According to r²SCAN, In2Te2Se [No. 9] has a NLO coefficient d_powder of 75.6 pm/V, a d_max for E(2ω) ∥ E(ω) of 145 pm/V and a Miller coefficient of 0.213 pm/V.
According to r²SCAN, cadmium diphosphide [No. 33] has a NLO coefficient d_powder of 22.0 pm/V, a d_max for E(2ω) ∥ E(ω) of 37.0 pm/V and a Miller coefficient of 0.047 pm/V.
According to r²SCAN, CuGaCl4 [No. 112] has a NLO coefficient d_powder of 0.24 pm/V, a d_max for E(2ω) ∥ E(ω) of 0.32 pm/V and a Miller coefficient of 0.023 pm/V.
At the r²SCAN level, ordered Ba1.5Sr0.5CaWO6 [No. 1] shows a NLO coefficient d_powder of 0.41 pm/V, a d_max for E(2ω) ∥ E(ω) of 0.66 pm/V and a Miller coefficient of 0.013 pm/V.